- TlCa2IrO6 in C2/m, monoclinic: r2SCAN meta-GGA density 7.55 g/cm³, energy above competing phases 70 meV/atom, cohesive energy 4.84 eV/atom
- ZrO2 (zirconium(IV) oxide) in Pbcn, orthorhombic: DFT (PBE) density 5.36 g/cm³, energy above competing phases 29 meV/atom, cohesive energy 7.54 eV/atom; vs measured: ZrO2 (phase not stated): density = 5.8 g/cm³ (ceramic, 298 K), cohesive energy = 7.6 eV per atom
- BeGaAsTe in P3m1, trigonal: r²SCAN+rVV10 density 5.19 g/cm³, energy above competing phases 26 meV/atom, cohesive energy 3.55 eV/atom
- LiAlH2 in C2/c, monoclinic: r2SCAN meta-GGA density 1.06 g/cm³, energy above competing phases 138 meV/atom, cohesive energy 2.61 eV/atom
- anti-Ruddlesden-Popper Sr4P2O in I4/mmm, tetragonal: r²SCAN+rVV10 density 3.90 g/cm³, cohesive energy 4.34 eV/atom
- K6Mg5(CO3)8 in R-3m, rhombohedral: r²SCAN+rVV10 density 2.77 g/cm³, energy above competing phases 41 meV/atom, cohesive energy 5.47 eV/atom
- ScVBO4 in Pnma, orthorhombic: r2SCAN meta-GGA density 4.10 g/cm³, energy above competing phases 13 meV/atom, cohesive energy 6.75 eV/atom
- Mn2F5 in P4/n, tetragonal: r²SCAN+U density 3.63 g/cm³, energy above competing phases 85 meV/atom; vs measured: Mn2F5 (phase not stated): density = 3.93 g/cm³ (powder, X-ray density from the cell, X-ray diffraction)